Computed values

1. thallium manganese chloride (Tl2Mn2Cl7) in C2/m, monoclinic: r²SCAN+U+rVV10 shifted to the HSE06 gap refractive index at 589 nm for light polarized at 39° to a 1.96, refractive index for 589 nm light polarised at an angle of 6° to the b-axis 2.05, n at 589 nm along the indicatrix axis 21° from the crystallographic c axis 2.36
2. VCo3 in Pm-3m: DFT (r2SCAN) plasma frequency ωp 4.15 eV, root-mean-square Fermi velocity 3.32 ×10⁵ m/s, ρ0λ product 10.9 ×10⁻¹⁶ Ω m², degree of spin polarization of the current -53 %
3. intermetallic Ni6RhCu in Fmmm, orthorhombic: r²SCAN + SOC spin-only magnetisation 0.69 T
4. Bi2CoPdO6 in P21/c: hybrid DFT (HSE06) high-frequency dielectric constant 8.02, refractive index 2.83, double refraction 0.125, reflectance in the transparent region below the gap 0.229, high-frequency polarizability α∞ 20.6 Å³ per formula unit
5. non-crystalline La–O (40 at.% La and 60 at.% O), interstitial aluminum atom (Al_i), site-averaged: hybrid DFT (HSE06) (remark: this method missed its lab check; a learned potential made the glass) vertical trap level above the valence band edge for q = +1 → +2 2.28 eV, vertical transition level (+1 → +2), depth below the conduction band minimum 2.45 eV
6. rubidium actinium tin sulfide (RbAcSnS3) in P21/m, monoclinic: r²SCAN + SOC r2SCAN band gap with spin-orbit coupling 1.36 eV
7. intermetallic Fe2PtAu3Ir2 in Pmmm, orthorhombic, biaxially strained by +0.8% in the (010) plane: PBEsol+DMFT largest local d moment surviving at long times in the paramagnet 2.786 μB, largest instantaneous d-shell magnetic moment 2.947 μB
8. TiAl(101) on ZrO2(101) (tetragonal zirconia structure): r²SCAN+rVV10 (remark: this method failed a lab check: a work of adhesion's change between two substrates) separation work 1.68 J/m², effective work of adhesion min(W_sep, 2γ_metal) 1.68 J/m², Young–Dupré contact angle 100 degrees
9. zinc indium gallium oxide (Zn3InGaO6) in R3m, rhombohedral, vacancy on the indium sublattice (V_In): hybrid DFT (HSE06) (remark: further charges may be stable) Ec − ε(+2/+1) 2.62 eV, Ec − ε(+1/0) 2.16 eV, ε(0/−2) − Ev 1.42 eV, Ec − ε(0/−2) 1.38 eV
10. C11H13F3O7 in P21, monoclinic: r²SCAN+rVV10 electron effective mass 3.50 m_e
11. Cs2 Cu1 O6 Se2 in C2/m, monoclinic: hybrid DFT (HSE06) computed bandgap 3.03 eV
12. amorphous Ti72Si28 oxide: r²SCAN+rVV10 (remark: a learned potential made the glass) mass density 3.34 g/cc